Computed values

| compound | space group | functional | remark | result |
|---|---|---|---|---|
| vacancy-ordered double perovskite Br6K2Pt | Fm-3m, No. 225 | DFT (PBE) | - | cell volume (36 atoms) 1181 Å³ |
| NiAs-type CoSb | - | r2SCAN meta-GGA | - | unit cell volume (Z = 2) 66.08 Å³ |
| cubic AlRh2V | Fm-3m, No. 225 | DFT (PBEsol) | - | cell volume (Z = 4) 214.8 Å³ |
| orthorhombic Al2As3In3Sb2 | Imm2, No. 44 | PET-OMat-S (machine-learned potential) | - | volume of the conventional unit cell 591.8 Å³; number of atoms in the cell 20 |
| FePtCuNi2 | Pm | DFT (PBEsol) | - | volume of the conventional unit cell 119.8 Å³; number of atoms in the cell 10; volume per atom 11.98 Å³ |
| Na2Li2SnO4 | C2/m | SevenNet-l3i5+D3(BJ) (machine-learned potential) | - | conventional cell volume (Z = 2) 212.6 Å³ |
| monoclinic Ge23Hf7Nb42 | Pm, No. 6 | r2SCAN meta-GGA | - | conventional cell volume (72 atoms) 1262 Å³ |
| rhombohedral IrNi2Sc4 | R-3m, No. 166 | DFT (PBEsol) | - | volume of the unit cell (hexagonal axes) 365.3 Å³; number of formula units Z 3 |
| w-BN | P63mc | PW91 | - | unit cell volume (Z = 2) 24.02 Å³; volume per atom 6.005 Å³ |
| rhombohedral Ag2Cl6NaSc | R3, No. 146 | PET-OMat-S (machine-learned potential) | - | cell volume V (hexagonal axes) 745.9 Å³; number of atoms in the cell 30 |
| cubic AuCo3 | Pm-3m, No. 221 | EAM (force field) | - | conventional cell volume (4 atoms) 50.45 Å³ |
| rhombohedral Ge2S3Se | R-3m, No. 166 | DFT (PBEsol) | - | cell volume (hexagonal axes, 36 atoms) 721.3 Å³ |
| triclinic Br6Na2TiTl | P1, No. 1 | r²SCAN+U+rVV10 | - | unit-cell volume (10 atoms) 303.3 Å³; volume per atom 30.33 Å³ |
| monoclinic K3NaS6Sn2 | C2/m, No. 12 | r²SCAN+rVV10 | - | cell volume V 572.9 Å³; number of formula units Z 2; volume per atom 23.87 Å³ |
| SrCO3 | Ama2 | r²SCAN+D4 | - | unit cell volume (Z = 4) 276.6 Å³ |
| Pb4FeSb6S14 | P21/c | RPBE | it relaxed far from the starting structure | cell volume V 1492 Å³; number of formula units Z 2 |
| monoclinic Sc4SiTe3 | P2/c, No. 13 | r²SCAN+rVV10 | - | conventional cell volume 386.2 Å³; number of atoms in the cell 16; volume per atom 24.14 Å³ |
| W2Cl6F | P42/mmc | r²SCAN+U | - | conventional cell volume 472.5 Å³; number of formula units Z 2 |
| monoclinic O5ScTi2 | Cc, No. 9 | r²SCAN+U | - | unit cell volume (32 atoms) 360.6 Å³ |
| cubic Mg | P4132, No. 213 | r²SCAN+rVV10 | - | volume of the unit cell (20 atoms) 458.0 Å³ |
| hexagonal CdEu6In | P-6m2, No. 187 | PET-OMat-S (machine-learned potential) | - | unit cell volume (Z = 1) 277.6 Å³ |
| tetragonal Ni6SbTe2 | I4mm, No. 107 | DFT-LDA | - | unit cell volume 260.2 Å³; number of formula units Z 2 |
| Sr3Al2O6 | R-3c | MS1 | - | cell volume V (hexagonal axes) 1030 Å³; number of atoms in the cell 66 |
| B4P3Bi | I-42m | HSE06 hybrid DFT | - | unit-cell volume (16 atoms) 211.7 Å³; volume per atom 13.23 Å³ |